{"formula": "NbN", "sg": "Pm-3m", "xc": "HSE06", "unit-cell volume [Å³]": 75.13, "number of formula units Z": 3, "volume per atom [Å³]": 12.52}
{"formula": "FeNi9Zn2", "sg": "P4/mmm", "xc": "PET-OMat-S (machine-learned potential)", "unit cell volume (12 atoms) [Å³]": 134.6}
{"formula": "TiNaRb2Cl6", "sg": "C2/m, monoclinic", "xc": "r²SCAN+U+rVV10", "conventional cell volume [Å³]": 548.8, "number of formula units Z": 2}
{"formula": "Ba3Ir4Ga4", "sg": "I-43m", "xc": "r2SCAN", "unit cell volume (Z = 2) [Å³]": 491.7, "volume per atom [Å³]": 22.35}